{"formula": "Sc3Ag2Al", "sg": "P4/mmm", "xc": "DFT (r2SCAN)", "compression modulus [GPa]": 86}
{"formula": "Np4SO3", "sg": "Pm-3m", "xc": "DFT (r2SCAN)", "maximum local spin moment [μB]": 3.845}
{"formula": "BaAgAl6", "sg": "P4/mmm", "case": "in the BaAgZn6 lattice", "xc": "hybrid DFT (HSE06)", "calculated band-gap energy [eV]": 0.0}
{"formula": "InSiSe3", "sg": "P-31m", "case": "at 600 K", "xc": "r²SCAN+rVV10", "grain-interior phonon thermal conductivity parallel to a at 100 nm grain size [W/m-K]": 1.6, "single-grain lattice thermal conductivity κ_l (b axis, 100 nm grain) [W/m-K]": 1.6, "phonon thermal conductivity in the c direction inside one 100 nm grain [W/m-K]": 0.47}